BaPt2Sn2 (C2/m) / r2SCAN / unit cell volume: 485.8 Å³ / number of atoms in the cell: 20
Ag3CrH6 (C2/m) / HSE06 / unit cell volume (Z = 2): 200.9 Å³
Ti2NbAl5 (Pmm2) / PET-OMAD-S (machine-learned potential) / unit cell volume: 126.0 Å³ / number of formula units Z: 1
CeZr2Sb (Cmcm) / r2SCAN+rVV10 / unit cell volume: 426.4 Å³ / number of formula units Z: 4
Sn2TiS2Se4 (P-3m1) / rVV10 / unit cell volume: 222.0 Å³ / number of atoms in the cell: 9
MgTiAg2 (Fm-3m) / r2SCAN / unit cell volume (Z = 4): 280.5 Å³
SiGeN2O (P1) / HSE06 / unit cell volume: 122.4 Å³ / number of formula units Z: 2 / volume per atom: 12.24 Å³
Pb4Sn2Ta2O13 (Imm2) / r2SCAN+rVV10 / unit cell volume: 594.3 Å³ / number of formula units Z: 2 / volume per atom: 14.15 Å³
Mn2Co3IrAl2 (P-4m2) / r2SCAN / unit cell volume (Z = 1): 96.16 Å³
WSe3 (Im-3) / PET-OMAD-S (machine-learned potential) / unit cell volume: 701.1 Å³ / number of atoms in the cell: 32 / volume per atom: 21.91 Å³
NaEuSe2 (R-3m) / r2SCAN / unit cell volume (hexagonal axes): 323.9 Å³ / number of formula units Z: 3
Hg2P3Cl (C2/c) / r2SCAN+rVV10 / unit cell volume: 524.6 Å³ / number of atoms in the cell: 24
YAl2 (Fd-3m) / RPBE / unit cell volume (Z = 8): 498.9 Å³ / volume per atom: 20.79 Å³
KAgF2 (Pmma) / HSE06 / unit cell volume (8 atoms): 136.7 Å³
Na4MoN2SO (P1) / HSE06 / unit cell volume (Z = 2): 318.3 Å³
half-Heusler ZrPdSn / r2SCAN / unit cell volume (12 atoms): 256.9 Å³